LaCrGeO5 [Pbam, #55] by r²SCAN+U (remark: without LO-TO splitting) → highest zone-center phonon frequency 793 cm-1
Ca2AlBiO6 [I4/m, #87] by TASK → calculated smallest direct gap 2.580 eV
TiNiPt2 [P4/mmm] by r²SCAN → absorption of a small sphere in water (400 to 700 nm) 6.2 μm²/μm³, absorption of a small sphere in water (700 to 1350 nm) 2.1 μm²/μm³
Ba2HfO4 [Pbam, #55], electron transport by r²SCAN with spin–orbit coupling → highest power factor over relaxation time (with a coefficient of at least 100 microvolt per K, 900 K) 19 ×10¹⁰ W/(m K² s)
GdPuH2I4 [P-6m2, #187] by r²SCAN+rVV10 → energy above hull 0.0 meV/atom, cohesive energy 3.61 eV/atom, density 6.91 g/cm³
Hf6C5 [C2/m, #12] by r²SCAN → formation energy -1.04 eV/atom
Rb2CuCl4·2H2O [P42/mnm] by r²SCAN+U → quadrupole coupling size (Cu) 83.0 MHz, highest NQR line (Cu) 41.8 MHz, field gradient Vzz (O) -16.0 ×10²¹ V/m², field gradient's asymmetry (O) 0.43, quadrupole coupling size (O) 9.91 MHz, highest NQR line (O) 2.88 MHz
YAu2Sn [Fm-3m, #225] by GGA-PBEsol → formation energy -0.72 eV/atom
KAgCrO4 [P21/m] by r²SCAN → energy above hull 41 meV/atom, cohesive energy 4.27 eV/atom, density 3.78 g/cm³
K2(OH)Br [P21/m], O vacancy, in the growth that favours it most by r²SCAN with HSE06 band edges (remark: further charges may be stable) → formation energy with Fermi level at valence band top (charge +2) -2.94 eV, formation energy with Fermi level at valence band top (charge +1) -0.76 eV, formation energy with Fermi level at valence band top (charge 0) 0.35 eV
Pd3Pt2Fe3 [R-3m] by GGA-PBEsol (remark: not the ground state) → volume 13.9 Å³/atom
ZnAlF5 [Immm, #71], electron transport by r²SCAN with spin–orbit coupling → Seebeck coefficient at 600 K (doping 1e+18 per cm³) -511 μV/K, Seebeck coefficient at 600 K (doping 1e+19 per cm³) -315 μV/K, Seebeck coefficient at 600 K (doping 1e+20 per cm³) -137 μV/K